DFT results

| formula | space group | method | result |
|---|---|---|---|
| FeOsSi2 | Fm-3m | r2SCAN | unit cell volume (Z = 4) 185.8 Å³ |
| Sc2Se | Pnma | r2SCAN | conventional cell volume (Z = 4) 245.8 Å³; volume per atom 20.48 Å³ |